Calculated properties

VFeSb (F-43m) was studied in PBEsol, where its unit cell volume (Z = 4) equals 187.4 Å³.
BaHOI (P63mc) was studied in optB88-vdW, where its unit cell volume (8 atoms) equals 210.7 Å³.
Within MACE-MPA-0+D3(BJ) (machine-learned potential), InAlO3 (Cm) is found to have a unit-cell volume of 224.9 Å³ and a number of atoms in the cell of 20.
Pd4Al (P213) was studied in r²SCAN, where its unit-cell volume equals 294.2 Å³ and its number of formula units Z equals 4.
Within PBEsol, Ru3Al5 (P4mm) is found to have a unit cell volume (8 atoms) of 117.1 Å³.
4H-carborundum (P63mc) was studied in HSE06, where its volume of the unit cell equals 82.10 Å³ and its number of formula units Z equals 4.
Within r2SCAN+rVV10, Ag2CoGe2Te5 (R-3m) is found to have a conventional cell volume (hexagonal axes) of 751.8 Å³ and a number of atoms in the cell of 30.
Within PET-OMat-S (machine-learned potential), BaPtSi (P213) is found to have a cell volume V (12 atoms) of 305.4 Å³.
Mg (Im-3m) was studied in PBEsol, where its unit cell volume equals 44.92 Å³ and its number of atoms in the cell equals 2.
niobium iron antimonide (F-43m) was studied in LDA, where its unit-cell volume equals 200.0 Å³ and its number of atoms in the cell equals 12.
Within PET-OMAD-S (machine-learned potential), Sr2PtIn6 (P-3m1) is found to have a unit cell volume of 227.2 Å³ and a number of formula units Z of 1.
PbZn3TeS3 (Pm) was studied in r2SCAN+SOC, where its unit cell volume equals 194.4 Å³ and its number of formula units Z equals 1.